Compound; Space group; Functional; Result
NaAu(IO₃)₄; No. 1; r²SCAN; "unit cell volume 282.6 Å³; number of formula units Z 1"
yttrium germanide Y₂Ge; No. 166; PBEsol; "cell volume (hexagonal axes) 261.7 Å³; number of formula units Z 3"
MnCo₄Sn₆ intermetallic; No. 8; r²SCAN; "unit cell volume 400.8 Å³; number of formula units Z 2"
cesium potassium copper arsenide CsK₂Cu₃As₂; No. 166; r²SCAN; unit cell volume (hexagonal axes, Z = 3) 623.5 Å³
KU(BO3)2; R-3; r2SCAN+U; "volume of the unit cell (hexagonal axes) 421.2 Å³; number of atoms in the cell 30"
strontium calcium zirconium nitride Sr₃CaZr₄N₈; No. 12; HSE06; "cell volume (32 atoms) 452.4 Å³; volume per atom 14.14 Å³"
Na2Th2Ir5Si5; P4/nmm; r2SCAN+rVV10; conventional cell volume (Z = 2) 531.2 Å³
CaCd₂ intermetallic; No. 139; PBEsol; cell volume V (6 atoms) 146.1 Å³